First-principles data

crystal & symmetry & system & method & remark & average electron effective mass [mₑ] \\
\hline
Au$_{3}$Al$_{3}$Se$_{5}$S & Cm, no. 8 & - & r2SCAN & doubtful & 0.32 \\
SrMnTeO$_{6}$ & P312, no. 149 & - & TASK & - & 2.22 \\
C$_{8}$HN$_{4}$O$_{2}$Rb & P2$_{1}$/c, no. 14 & - & r2SCAN+rVV10 & - & 5.00 \\
B$_{6}$As$_{5}$Sb & Pm, no. 6 & - & PBEsol & doubtful & 0.29 \\
FrRbCuAgTe$_{2}$ & C2/m, no. 12 & - & r2SCAN & - & 0.11 \\
Sn$_{2}$BiScSe$_{2}$S$_{3}$ & Cm, no. 8 & +2.4% biaxial strain in the (001) plane & GLLB-SC & - & 0.25 \\
AlSnO$_{3}$ & P$\bar{3}$1m, no. 162 & - & SCAN & - & 0.34 \\
BaCoTeO$_{5}$ & C2/c, no. 15 & - & r2SCAN+U & - & 0.51 \\
GaAl2As2Sb & I-4m2 & - & TASK & - & 0.21 \\
LiBa4CuO4(CO3)2 & I-42m & - & r2SCAN & - & 2.20 \\
K$_{2}$ThTe$_{3}$O$_{12}$ & Pnma, no. 62 & - & r2SCAN & - & 0.55 \\
CaHfSiO$_{5}$ & C2/c, no. 15 & - & TASK & - & 1.09 \\
HgGaSeBr & P3m1 & - & r2SCAN+rVV10 & - & 0.20 \\
Ca$_{2}$YBiO$_{6}$ & R$\bar{3}$, no. 148 & - & r2SCAN & - & 0.66 \\
CsLiSnBr$_{4}$Cl$_{2}$ & C2, no. 5 & - & r2SCAN+D3(BJ) & - & 1.01 \\
Pb$_{2}$Zn$_{2}$S$_{3}$Te & Pm, no. 6 & - & SCAN+rVV10 & - & 0.45 \\